Simulation summary

compound	symmetry	theory	result
IrNi<sub>2</sub>Cu	Pmmm	GGA-PBE	conventional cell volume (Z = 1) 48.63 Å³
Ba<sub>4</sub>Sr<sub>2</sub>Sn<sub>3</sub>Tc<sub>3</sub>O<sub>18</sub>	P4/mbm	HSE	unit cell volume 793.8 Å³; number of formula units Z 2
HfPdGa	P-62m	r²SCAN+SOC	unit-cell volume 153.4 Å³; number of formula units Z 3; volume per atom 17.05 Å³
Zr2Ni4InGa	P-3m1	PET-OMat-S (machine-learned potential)	unit cell volume 123.6 Å³; number of formula units Z 1
Zn2SiO4	Fd-3m	AM05	conventional cell volume 541.5 Å³; number of atoms in the cell 56
YScAl<sub>6</sub>	P-6m2	GGA-PBEsol	cell volume 145.2 Å³; number of formula units Z 1
La2ZnHg5Si2	Amm2	r²SCAN	unit cell volume 455.6 Å³; number of formula units Z 2; volume per atom 22.78 Å³
Ca<sub>5</sub>Pt<sub>4</sub>	C2/m	GGA-PBEsol	conventional cell volume 419.9 Å³; number of atoms in the cell 18